First-principles data

| crystal | method | remark | φ_Bn [eV] | φ_Bp [eV] |
|---|---|---|---|---|
| Fm-3m Co2MnSi(110) on I-42m Cu2CdGeSe4(001) | r²SCAN+rVV10 with HSE06 band edges | this method failed a lab check: a barrier's change between two metals on one substrate | 0.25 | 0.58 |
| Pm-3m TiIr3(110) on F-43m BAs(110) | r²SCAN+rVV10 with HSE06 band edges | this method failed a lab check: a barrier's change between two metals on one substrate | 1.45 | 0.30 |